Computed values

intermetallic LaNi4Cu (space group P-6m2, no. 187) by r2SCAN + SOC -> orbital moments (spins along c, La) -0.003 μB
Sc3Al (space group P63/mmc) by r2SCAN meta-GGA -> shear modulus 45.0 GPa, Young's modulus 111 GPa, Poisson ratio 0.23, density 3.08 g/cm³, hydrostatic bulk modulus 68.9 GPa, universal anisotropy index 0.06
intermetallic HfFeAl (space group Cmcm, no. 63), double counting: fixed, bands: pbesol, kelvin: 600 by PBEsol+DMFT at 600 K with a fixed double counting -> magnetic ions' share of the states at the poorer edge of the gap by DMFT, taken as 0 if there is no gap or a wide band sets it 0.00 %
silver yttrium telluride AgYTe2 (space group R3m, no. 160) by r2SCAN+D3(BJ) (remark: without LO-TO splitting) -> highest zone-center phonon 216 cm⁻¹
TiNi4Ir (space group F-43m) by r2SCAN meta-GGA -> wavelength (dip in reflectance) 670 nm, reflectance (dip in reflectance) 61 %
strontium nickel antimonide SrNi3Sb2 (space group C2/m, no. 12) by r2SCAN meta-GGA (remark: the magnetic order is undecided) -> magnetic moment 0.00 μB per atom
intermetallic Rh2FeIn (space group Fm-3m, no. 225), double counting: fixed, bands: r2scan, kelvin: 600 by r2SCAN+DMFT at 600 K with a fixed double counting -> magnetic ions' share of the states at the poorer edge of the gap by DMFT, taken as 0 if there is no gap or a wide band sets it 0.00 %, mean lasting moment of the Fe atoms by DMFT 3.05 μB
WF5 (tungsten pentafluoride) (space group C2/c, no. 15), -1.2% isotropic strain within the (001) plane by r2SCAN+rVV10 -> density of states within about 0.4 eV of the Fermi level 0.549 states/eV per atom, energy relative to the unstrained cell 0.553 meV/atom, mean in-plane stress, positive in tension -0.615 GPa